DFT results

Compound, Space group, Functional, Remark, Result
Li2ZnGa, F-43m, r2SCAN, -, unit cell volume 227.7 Å³; number of formula units Z 4
C26H20B2Cl2N4O4, P-1, r2SCAN+rVV10, -, unit cell volume 586.4 Å³; number of atoms in the cell 58; volume per atom 10.11 Å³
TaPd, P4/nmm, PET-OMat-S (machine-learned potential), -, unit cell volume 66.69 Å³; number of formula units Z 2
hexagonal YCO₃F, #189, LDA, -, unit cell volume (Z = 3) 185.3 Å³
tetragonal Zn₄Li₁₀O₉, #137, PBEsol, -, unit cell volume (46 atoms) 432.3 Å³; volume per atom 9.398 Å³
tetragonal Sn₃Pd₄Sr₂Sb, #115, r2SCAN, -, unit cell volume 234.5 Å³; number of atoms in the cell 10
monoclinic LuFCl₂, #15, PBEsol, -, unit cell volume (Z = 4) 305.3 Å³
orthorhombic AgNa₃O₂, #72, MACE-MPA-0 (machine-learned potential), -, unit cell volume 367.6 Å³; number of atoms in the cell 24
In2PAs, P-4m2, PW91, -, unit cell volume (4 atoms) 113.8 Å³
monoclinic Cs₆I₅, #12, r2SCAN, -, unit cell volume (22 atoms) 1412 Å³; volume per atom 64.20 Å³
HgB2C8N8, P-3m1, optB86b-vdW, -, unit cell volume (Z = 1) 312.4 Å³
tetragonal Co₂SiGe, #123, PBEsol, -, unit cell volume 45.18 Å³; number of formula units Z 1
body-centered tetragonal In, -, PET-OMat-S (machine-learned potential), doubtful: it relaxed to a cell whose proportions differ from the given one's by over 8%, unit cell volume 55.31 Å³; number of atoms in the cell 2; volume per atom 27.66 Å³
orthorhombic Ru₃IrO₈, #71, MACE-MPA-0 (machine-learned potential), -, unit cell volume 263.9 Å³; number of atoms in the cell 24
orthorhombic BeSiN₂, #33, r2SCAN, -, unit cell volume (Z = 4) 133.4 Å³
triclinic BaVO₆I, #1, r2SCAN, -, unit cell volume 143.5 Å³; number of formula units Z 1
monoclinic ZrS₂, #14, LDA, -, unit cell volume (Z = 4) 233.5 Å³
rhombohedral CrB₃, #166, HSE06, -, unit cell volume (hexagonal axes) 185.0 Å³; number of atoms in the cell 24
cubic Fe₃N₄, #227, AM05+U, doubtful, unit cell volume 544.6 Å³; number of formula units Z 8
monoclinic Sn₂Cu₂AgAu₂, #12, PET-OMAD-S (machine-learned potential), -, unit cell volume 248.5 Å³; number of formula units Z 2
tetragonal Ru₄VZr₅, #123, r2SCAN, not the ground state; doubtful, unit cell volume (Z = 1) 174.8 Å³; volume per atom 17.48 Å³
antifluorite SnCa₂, -, optB86b-vdW, -, unit cell volume 421.6 Å³; number of formula units Z 4
monoclinic Al₃VNb₂, #12, PET-OMat-S (machine-learned potential), -, unit cell volume (Z = 2) 193.0 Å³
KNaLi2Be4SbP3, Cm, PBEsol, -, unit cell volume 415.3 Å³; number of formula units Z 2